We ran r2SCAN on LaYMg$_{2}$Au$_{4}$ (R$\bar{3}$m) and found that its energy above the ground-state hull is 15 meV/atom, its cohesive energy is 3.94 eV per atom, its total DOS at the Fermi energy is 0.60 per eV per atom, its bare electronic specific heat coefficient γ is 11.36 mJ/(mol K²), its ρ is 10.01 g cm⁻³ and its formation energy with SOC is -0.811 eV per atom.

When Yb$_{5}$Sn$_{3}$ (P6$_{3}$/mcm) is calculated with r2SCAN, the energy above the ground-state hull is 10 meV/atom, the cohesive energy is 3.23 eV per atom, the total DOS at the Fermi energy is 2.57 per eV per atom, the bare electronic specific heat coefficient γ is 48.40 mJ/(mol K²), the ρ is 8.41 g cm⁻³ and the formation energy with SOC is -0.761 eV per atom.

When ordered Ta$_{0.25}$Nb$_{0.75}$V$_{2}$ (P3m1) is calculated with r2SCAN, the energy above the ground-state hull is 0.0 meV/atom, the cohesive energy is 5.47 eV per atom, the total DOS at the Fermi energy is 0.85 per eV per atom, the bare electronic specific heat coefficient γ is 6.00 mJ/(mol K²), the ρ is 7.98 g cm⁻³ and the formation energy with SOC is -0.082 eV per atom.

When CaZrPt$_{2}$Ga$_{2}$ (P$\bar{3}$m1) is calculated with r2SCAN, the energy above the ground-state hull is 33 meV/atom, the cohesive energy is 5.14 eV per atom, the total DOS at the Fermi energy is 0.54 per eV per atom, the bare electronic specific heat coefficient γ is 7.56 mJ/(mol K²), the ρ is 9.38 g cm⁻³ and the formation energy with SOC is -0.994 eV per atom.

We ran r2SCAN on PdPt$_{3}$As (Cmcm) and found that its energy above the ground-state hull is 41 meV/atom, its cohesive energy is 4.98 eV per atom, its total DOS at the Fermi energy is 0.47 per eV per atom, its bare electronic specific heat coefficient γ is 5.50 mJ/(mol K²), its ρ is 15.75 g cm⁻³ and its formation energy with SOC is -0.155 eV per atom.

We ran r²SCAN+U on Mn$_{4}$O$_{7}$F (P1) and found that its energy above the ground-state hull is 54 meV/atom, its total DOS at the Fermi energy is 0.03 per eV per atom, its bare electronic specific heat coefficient γ is 0.8 mJ/(mol K²) and its ρ is 5.05 g cm⁻³.

We ran r²SCAN+rVV10 on InUI6 (C2/m) and found that its energy above the ground-state hull is 89 meV/atom, its cohesive energy is 3.02 eV per atom, its total DOS at the Fermi energy is 0.29 per eV per atom, its bare electronic specific heat coefficient γ is 5.44 mJ/(mol K²), its ρ is 5.54 g cm⁻³ and its formation energy with SOC is -0.826 eV per atom.

We ran r2SCAN on Sr$_{2}$CoIn$_{3}$ (P6$_{3}$/mmc) and found that its energy above the ground-state hull is 213 meV/atom, its cohesive energy is 2.87 eV per atom, its total DOS at the Fermi energy is 0.52 per eV per atom, its bare electronic specific heat coefficient γ is 7.32 mJ/(mol K²) and its ρ is 6.10 g cm⁻³.